Simulation summary

## orthorhombic HfP2 (hafnium phosphide) (space group No. 62), (100) face, terminated by P over P and Hf
r2SCAN meta-GGA results
outer atoms move out from slab middle (P): -0.17 Å

## orthorhombic SnGe3Te4(001) surface (space group No. 47), terminated by half a plane of GeTe over GeTe and SnTe
r2SCAN+rVV10 results
outer atoms move out from slab middle (Ge): -0.27 Å
outer atoms move out from slab middle (Te): -0.07 Å

## monoclinic Ca-Ag-In compound Ca3Ag4In2(20-1) surface (space group No. 12), terminated by half a plane of Ca over In
r2SCAN meta-GGA results
outer atoms move out from slab middle (Ca): -0.42 Å

## Zn3(AsO4)2 (space group P21/c), (010) surface, ending in half a plane of Zn over O
r2SCAN meta-GGA results
outer atoms move out from slab middle (Zn): -0.78 Å